Cr1 Fe3 Mo2 in R-3m; r2SCAN meta-GGA; unit-cell volume (hexagonal axes) 231.7 Å³; number of atoms in the cell 18; volume per atom 12.87 Å³